{"compound": "amorphous Si58Zn33Sr9 oxide", "method": "r2SCAN+rVV10", "remark": "a learned potential made the glass", "material density [g/cm³]": 3.32}
{"compound": "a-Ge–Si–As–Se (19 at.% Ge, 22 at.% Si, 29 at.% As and 30 at.% Se)", "method": "r2SCAN+rVV10", "remark": "a learned potential made the glass", "material density [g/cm³]": 4.24}
{"compound": "monoclinic Zn2AuSbO6", "space_group": "No. 14", "method": "r2SCAN+rVV10", "D_calc [g/cm³]": 7.75, "energy relative to the most stable decomposition products [meV/atom]": 59, "atomization energy per atom [eV atom⁻¹]": 3.96}
{"compound": "Li2Y4InGe4", "space_group": "C2/m", "method": "r²SCAN", "D_calc [g/cm³]": 5.47, "energy relative to the most stable decomposition products [meV/atom]": 3, "atomization energy per atom [eV atom⁻¹]": 4.25, "D(EF) [per eV per atom]": 0.25}
{"compound": "CsInO2", "space_group": "Pnma", "method": "r²SCAN", "D_calc [g/cm³]": 5.52, "energy relative to the most stable decomposition products [meV/atom]": 60, "atomization energy per atom [eV atom⁻¹]": 3.81}
{"compound": "amorphous Fe77P12Si11", "method": "r²SCAN", "remark": "a learned potential made the glass", "material density [g/cm³]": 6.990, "mean coordination number (MCN)": 12.26, "mean bond distance [Å]": 2.558, "energy of formation [eV atom⁻¹]": -0.109}
{"compound": "tetragonal Ca2NiPt3Sn4", "space_group": "No. 115", "method": "r²SCAN", "D_calc [g/cm³]": 9.13}
{"compound": "cubic ZrIr7", "space_group": "No. 225", "method": "r²SCAN", "D_calc [g/cm³]": 20.05, "average nearest-neighbor distance [Å]": 2.760, "cell parameter a [Å]": 7.807, "mean bond length between the Zr site and its 12 nearest neighbours [Å]": 2.760}